Calculated properties

| crystal | theory | remark | conduction-edge offset (Nb₀.₆Sc₀.₄O₂.₁ relative to 4H-SiC) [eV] |
|---|---|---|---|
| Nb₀.₆Sc₀.₄O₂.₁ deposited on 4H-SiC | r²SCAN with hybrid band edges | a learned potential made the glass; this method failed a lab check: barrier for electrons | -0.208 |